[r2SCAN] La3Ag5Zn6 (Immm): occupation n_5d per La atom = 2.7, occupied La 5d band center relative to the Fermi level = -2.11 eV, occupation n_4f per La atom = 0.2, occupied La 4f band center relative to the Fermi level = -1.56 eV, occupation n_4d per Ag atom = 9.8, occupied Ag 4d band center relative to the Fermi level = -5.15 eV
[r2SCAN+DMFT at 600 K] CuCrO2 (P63/mmc): DMFT magnetic-ion character of the band-edge states (lesser of the two edge values, 0 if there is no gap or a broad band defines it) = 26 %